Calculated properties

r²SCAN predicts that CaP (space group P-6m2) has a ΔE(VB1–VB2) of 0.00 eV.
r2SCAN+rVV10 gives C19H16N4O (space group Cc) a ΔE(VB1–VB2) of 0.01 eV.
r²SCAN predicts that PdBa4O6 (space group R-3c) has a ΔE(VB1–VB2) of 0.22 eV.
r2SCAN+rVV10 gives C26H36Al2Cl6N2 (space group P-1) a ΔE(VB1–VB2) of 0.06 eV.
r²SCAN predicts that Sr5B3O9Br (space group C222_1) has a ΔE(VB1–VB2) of 0.03 eV.
r²SCAN gives Nd6Si4S17 (space group P-1) a ΔE(VB1–VB2) of 0.00 eV.
r²SCAN gives ZnBiCsF6 (space group P-31c) a ΔE(VB1–VB2) of 0.00 eV.
r2SCAN+rVV10 gives C12H8ClNO5S (space group P-1) a ΔE(VB1–VB2) of 0.24 eV.
r²SCAN gives MgAg2SrF6 (space group P2_1/c) a ΔE(VB1–VB2) of 0.00 eV.
r²SCAN predicts that NdP5O14 (space group Pmna) has a ΔE(VB1–VB2) of 0.00 eV.
r²SCAN predicts that CoAsS (space group Pca21) has a ΔE(VB1–VB2) of 0.12 eV.
r2SCAN+rVV10 gives C18H16Cl2N4Pd (space group P-1) a ΔE(VB1–VB2) of 0.15 eV.